Calculated properties

cubic cadmium(II) selenide (F$\bar{4}$3m, No. 216) (-2.4% strain applied along the [111] axis) was studied in PET-OMat-S (machine-learned potential), where its strain energy E$_{s}$ equals 2.983 meV atom⁻¹ and its tension-positive uniaxial stress equals -1.327 GPa. wurtzite aluminium arsenide (P6$_{3}$mc, No. 186) (-2.4% strain applied along the [0001] axis) was studied in GFN1-xTB (tight binding), where its strain energy E$_{s}$ equals 4.633 meV atom⁻¹ and its tension-positive uniaxial stress equals -2.845 GPa. Within rVV10, magnesium tin oxide (MgSnO$_{2}$) (I4mm, No. 107) (biaxially strained by +1% in the (100) plane, cell otherwise fixed) is found to have a strain energy E$_{s}$ of 1.250 meV atom⁻¹ and an average in-plane stress (σ$_{xx}$ + σ$_{yy}$)/2 (tensile > 0) of 1.108 GPa. alpha-SnWO$_{4}$ (biaxial ε$_{∥}$ = +2.25%, (100) plane) was studied in r²SCAN+SOC, where its strain energy E$_{s}$ equals 7.900 meV atom⁻¹ and its average in-plane stress (σ$_{xx}$ + σ$_{yy}$)/2 (tensile > 0) equals 3.928 GPa.